Computed values

r2SCAN gives monoclinic Bi₄V₂O₁₁ (No. 8) (remark: signs depend on the cell's orientation) a Pockels coefficient r23 of 2.12 pm/V, a Pockels coefficient r13 of -1.68 pm/V, a Pockels coefficient r51 of -0.41 pm/V and a Pockels coefficient r53 of 0.40 pm/V.
r2SCAN gives orthorhombic ZnGaON (No. 26) (remark: signs depend on the cell's orientation) a Pockels coefficient r13 of 3.72 pm/V, a Pockels coefficient r51 of 2.91 pm/V, a Pockels coefficient r33 of 1.48 pm/V, a Pockels coefficient r23 of 0.87 pm/V and a Pockels coefficient r42 of 0.52 pm/V.
r2SCAN predicts that tetragonal lithium calcium silicate (No. 121) (remark: signs depend on the cell's orientation) has a Pockels coefficient r63 of 0.68 pm/V and a Pockels coefficient r41 of 0.28 pm/V.
r²SCAN and r²SCAN+rVV10 gives tetragonal Ba₂Ca₂SbAsO (No. 107) (remark: signs depend on the cell's orientation) a Pockels coefficient r13 of 4.13 pm/V, a Pockels coefficient r33 of -0.87 pm/V and a Pockels coefficient r51 of 0.79 pm/V.